Compound  Symmetry  Method  Result
BaSrCdTeO₆  Cm  SevenNet-0 (machine-learned potential)  volume of the conventional unit cell (20 atoms) 296.7 Å³; volume per atom 14.83 Å³
SnC  P3m1  DFT (PBE)  volume of the conventional unit cell 101.5 Å³; number of formula units Z 3
MgCdVO4  Cm  revPBE0  volume of the conventional unit cell 174.2 Å³; number of atoms in the cell 14
CaSrSn2O6  Amm2  rigid-ion Morse (force field)  volume of the conventional unit cell 264.2 Å³; number of atoms in the cell 20; volume per atom 13.21 Å³
fluorite-type AuIn₂  -  r2SCAN+rVV10  volume of the conventional unit cell 277.9 Å³; number of atoms in the cell 12
NbSi7C8  P3m1  PET-OMAD-S (machine-learned potential)  volume of the conventional unit cell 172.9 Å³; number of atoms in the cell 16
BaNi₃Se₄  I4̄2m  DFT (r2SCAN)  volume of the conventional unit cell 358.6 Å³; number of atoms in the cell 16
Ti₃ZnAl₃Si₂  P6̄2m  DFT (PBEsol)  volume of the conventional unit cell (9 atoms) 133.1 Å³